| Compound | Space group | Theory | Result |
|---|---|---|---|
| B27 TiSi | - | PET-MAD-S 1.6 (machine-learned potential) | cell volume 118.6 Å³; number of atoms in the cell 8; volume per atom 14.82 Å³ |
| tetragonal Y3 Zn1 | P4/mmm | r2SCAN meta-GGA | unit-cell volume 113.0 Å³; number of atoms in the cell 4 |
| monoclinic Fe3 Ni7 | C2/m | PET-OMat-S (machine-learned potential) | volume of the conventional unit cell (20 atoms) 221.1 Å³ |
| orthorhombic Br1 F4 I3 Rb4 | Amm2 | r2SCAN meta-GGA | volume of the unit cell (24 atoms) 708.9 Å³ |
| tetragonal Cd1 Cs1 Li1 Te2 | I-4m2 | AM05 | unit cell volume (10 atoms) 338.6 Å³ |
| rhombohedral Ni1 O6 Y2 Zn1 | R-3 | r2SCAN meta-GGA | unit cell volume (hexagonal axes) 322.0 Å³; number of atoms in the cell 30 |
| monoclinic In1 La1 Te3 Zn1 | P21/m | PET-MAD-S 1.6 (machine-learned potential) | unit cell volume 431.0 Å³; number of formula units Z 2 |
| hexagonal B2 Eu1 Ir3 | P6/mmm | DFT (PBEsol) | volume of the unit cell (Z = 1) 79.81 Å³; volume per atom 13.30 Å³ |